Calculations on ordered Mg0.25Zn0.75S in P-43m, #215 with r2SCAN yield a volume of the unit cell (8 atoms) of 162.6 Å³.

Calculations on SrCaCo4Ga4 in F222, #22 with MACE-MPA-0 (machine-learned potential) yield a cell volume V of 727.2 Å³ and a number of formula units Z of 4.

With r2SCAN, we obtain for AuCu3-type TmPt3 a unit cell volume (Z = 1) of 66.84 Å³.

With MACE-MPA-0 (machine-learned potential), we obtain for Cr3C2 in R-3c, #167 a unit cell volume (hexagonal axes, Z = 6) of 273.5 Å³.

Calculations on ScGaAl2N4 in Cm with SevenNet-l3i5 (machine-learned potential) yield a volume of the conventional unit cell of 190.2 Å³ and a number of atoms in the cell of 16.

With r2SCAN, we obtain for crednerite CuMnO2 a unit cell volume (8 atoms) of 91.60 Å³ and a volume per atom of 11.45 Å³.

With PET-OMat-S (machine-learned potential), we obtain for B2NP in P3m1, #156 a unit-cell volume (4 atoms) of 35.20 Å³ and a volume per atom of 8.800 Å³.

Calculations on Na2CdGeO4 in I-4, #82 with HSE06 yield a cell volume of 235.3 Å³, a number of formula units Z of 2 and a volume per atom of 14.71 Å³.

Calculations on BaPbO3 in Imma, #74 with r2SCAN yield a unit cell volume of 317.0 Å³ and a number of atoms in the cell of 20.

Calculations on Na3PTe4 in Pmn21, #31 with PET-OMat-S (machine-learned potential) yield a unit-cell volume (Z = 2) of 545.7 Å³ and a volume per atom of 34.10 Å³.

With PBEsol, we obtain for Cs3RbIr2Cl2Br10 in Pmm2 a unit cell volume (18 atoms) of 564.1 Å³.

Calculations on MnTiSb2 in P-3m1, #164 with MACE-MPA-0 (machine-learned potential) yield a unit cell volume (4 atoms) of 84.34 Å³ and a volume per atom of 21.08 Å³.

With r2SCAN, we obtain for Hf2VCN2 in P3m1, #156 a unit-cell volume (6 atoms) of 65.55 Å³.

With WC, we obtain for Sc4CP2 in I4/mmm, #139 a cell volume (14 atoms) of 243.9 Å³.

Calculations on Sc2ZnAl3 in P63/mmc with r2SCAN yield a unit cell volume (12 atoms) of 211.1 Å³.

With PBE, we obtain for BeBC in P-3m1, #164 a volume of the conventional unit cell of 39.54 Å³ and a number of atoms in the cell of 6.